First-principles data

- NiTlTe in C2/m: HISS unit cell volume (12 atoms) 302.9 Å³, volume per atom 25.24 Å³
- TiMg4N4 in P-1, triclinic: r2SCAN meta-GGA unit cell volume (Z = 2) 213.7 Å³
- Cd5SSe4 in I-4, tetragonal: PET-OMAD-S (machine-learned potential) unit cell volume 548.4 Å³, number of formula units Z 2
- Sn4Si2TeSe in P-6m2, hexagonal: DFT-LDA unit cell volume 191.2 Å³, number of atoms in the cell 8
- TiHf2Sb3 in R-3m, rhombohedral: r2SCAN+rVV10 unit cell volume (hexagonal axes, 18 atoms) 420.5 Å³, volume per atom 23.36 Å³
- Sc4TiVPd6 in C2/m: DFT (PBEsol) unit cell volume (24 atoms) 398.8 Å³
- IrV2 in I4/mmm, tetragonal: rMS-RPBEl unit cell volume 80.61 Å³, number of atoms in the cell 6
- Al3CuHf3Ge2 in P-62m, hexagonal: r2SCAN meta-GGA unit cell volume (9 atoms) 149.3 Å³
- Al3Cr in I4/mmm, tetragonal: MACE-MPA-0 (machine-learned potential) unit cell volume (8 atoms) 113.7 Å³
- CoTi2O2(PO4)2 in P21/c: r2SCAN+U unit cell volume 347.1 Å³, number of atoms in the cell 30
- IrCr in P4/mmm, tetragonal: PET-OMat-S (machine-learned potential) unit cell volume (Z = 1) 26.30 Å³
- Ag4InSn2Sb in I4/mmm: r2SCAN meta-GGA unit cell volume (Z = 2) 378.0 Å³